Simulation summary

Valence-band holes in Ca$_{2}$SrTe$_{3}$ (P-3m1, #164) was studied in HSE06+SOC, where its largest ratio of power factor to scattering time at 300 K equals 5.0 ×10¹⁰ W/(m K² s), its largest ratio of power factor to scattering time at 600 K equals 13 ×10¹⁰ W/(m K² s) and its largest ratio of power factor to scattering time at 900 K equals 21 ×10¹⁰ W/(m K² s).